First-principles data

[DFT (r2SCAN)] LaMoAsO (P4/nmm): unit-cell volume (8 atoms) = 150.0 Å³
[SevenNet-0 (machine-learned potential)] Ga2S3 (gallium sulfide) (R-3c): cell volume V (hexagonal axes, Z = 6) = 569.9 Å³
[PET-MAD-S 1.6 (machine-learned potential)] Ti8Nb intermetallic (I4/mmm) (remark: doubtful: it relaxed to a cell whose proportions differ from the given one's by over 8%): unit cell volume (Z = 2) = 316.6 Å³, volume per atom = 17.59 Å³
[PET-MAD-S 1.6 (machine-learned potential)] MgCdHg2Se4 (Pmm2): unit cell volume (8 atoms) = 229.2 Å³, volume per atom = 28.64 Å³
[MACE-MPA-0 (machine-learned potential)] IrInO4 (P21/c): cell volume = 146.5 Å³, number of atoms in the cell = 12
[DFT-PBEsol] LiLaSnP2 (Pmmm): cell volume (Z = 1) = 102.2 Å³, volume per atom = 20.44 Å³
[hybrid DFT (HSE06)] GeSiB6 (Imma): conventional cell volume (64 atoms) = 660.5 Å³
[rev-vdW-DF2] GeS (Imm2): unit cell volume (8 atoms) = 181.4 Å³, volume per atom = 22.68 Å³
[r2SCAN+U] Sr2CoO2Cl2 (I4/mmm): unit cell volume = 250.5 Å³, number of atoms in the cell = 14
[Stillinger-Weber (force field)] HgSe (mercury selenide) (Cmc21): cell volume = 225.2 Å³, number of atoms in the cell = 8
[r2SCAN+rVV10] In4BiSb3 (indium bismuth antimonide) (P-43m): cell volume V (8 atoms) = 283.4 Å³
[DFT (r2SCAN)] Ni3B (nickel boride) (Pnma): volume of the conventional unit cell (16 atoms) = 146.4 Å³
[PET-OMat-S (machine-learned potential)] NbAl intermetallic (Cmme): unit cell volume = 137.7 Å³, number of atoms in the cell = 8
[DFT-PBE] SrBaZr2O6 (strontium barium zirconium oxide) (I-42m): volume of the conventional unit cell = 292.0 Å³, number of atoms in the cell = 20
[PBE+D3(BJ)] SbTaC2 (R3m): unit cell volume (hexagonal axes, 12 atoms) = 217.4 Å³
[SevenNet-l3i5 (machine-learned potential)] TiZrO4 (titanium zirconium oxide) (Cmmm): conventional cell volume = 144.2 Å³, number of formula units Z = 2